First-principles data

When NaCu5O2(SeO3)2Cl3 (Pnma) is calculated with r2SCAN+U, the mean Bader basin volume (Na) is 10.1 Å³, the mean Bader basin volume (Cu) is 10.9 Å³, the mean Bader basin volume (Se) is 16.2 Å³, the mean Bader basin volume (Cl) is 32.3 Å³ and the mean Bader basin volume (O) is 13.4 Å³.

When rock-salt NbN(100)/orthorhombic SrH2(001) is calculated with r2SCAN+rVV10, the shortest distance across is 1.97 Å and the interface dipole is 1.85 eV.

When Ra4GdMn3O12 (R-3m) is calculated with r2SCAN+U, the nearest neighbours (Mn–O) is 1.84 Å, the nearest neighbours (Gd–O) is 2.25 Å and the nearest neighbours (Ra–O) is 2.92 Å.

We ran HSE06 on NaTlNpBr6 (P-31c) and found that its calculated least direct gap is 2.42 eV.

We ran DD-RSH-CAM on wurtzite AlP (P63mc) and found that its calculated excess of the least direct gap over the band gap by DD-RSH-CAM is 0.53 eV.

We ran r2SCAN+rVV10 on AgCuGa2Te2S2 (C2) and found that its bulk modulus is 63 GPa.

When Rb3YCl6 (R-3) is calculated with PET-MAD-S 1.6 (machine-learned potential) (remark: without LO-TO splitting), the highest zone-center phonon is 265 cm-1.

We ran r2SCAN+rVV10 with HSE06 band edges on cubic ScPtSb(110) on top of tetragonal Si3Ge(112) [diamond structure (110)] and found that its valence offset (film less substrate) is 0.48 eV and its conduction offset (film less substrate) is 0.43 eV.

When Ga2CrNpO8 (Cmmm) is calculated with HSE06, the calculated band gap is 2.43 eV.

We ran r2SCAN on a substitutionally disordered alloy of Mn0.25Be0.75Se (F-43m) and found that its mean nearest neighbour distances (Be–Se) is 2.26 Å and its mean nearest neighbour distances (Mn–Se) is 2.49 Å.

When HfSSe on ZrS2 is calculated with r2SCAN+rVV10 with HSE06 band edges (remark: this method failed a lab check: barrier for holes), the hole barrier from the lower sheet into the upper is -0.773 eV.

When SrNi2Rh3(10-11) surface (P6/mmm) (terminated by a half-occupied layer of Rh, with Ni beneath) is calculated with r2SCAN, the outer atoms move out from slab middle (Rh) is -0.08 Å.

When KMnTe2 (I-4m2) is calculated with HSE06, the calculated band gap is 0.00 eV.

When hollandite KCr4O8 (double counting: following, bands: r2scan, kelvin: 600) is calculated with r2SCAN+DMFT at 600 K, the magnetic ions' share of the states at the poorer edge of the gap by DMFT, taken as 0 if there is no gap or a wide band sets it is 0.00 %.

When holes in SnSe5 (C2/m) is calculated with r2SCAN + spin-orbit coupling (remark: The undoped crystal's own electrons and holes change the coefficient by 10 μV/K or more up to 10¹⁸ per cm³ at 600 K and up to 10¹⁹ at 900 K, and the second set's often at heavier doping and lower temperature too. Those values, of which some even have their sign reversed, hang on the gap, and on giving electrons and holes the same relaxation time. r2SCAN usually makes a gap too narrow. HSE06 gives these bands a gap of 0.76 eV), the Seebeck coefficient at 900 K (doping 1e+18 per cm³) is -124 μV/K, the Seebeck coefficient at 900 K (doping 1e+19 per cm³) is 158 μV/K, the Seebeck coefficient at 900 K (doping 1e+20 per cm³) is 324 μV/K and the Seebeck coefficient at 900 K (doping 1e+21 per cm³) is 159 μV/K.

When ScAgW2O8 (I-4m2) (at 7.5 GPa) is calculated with PBEsol (remark: doubtful), the static dielectric constant is 13.0.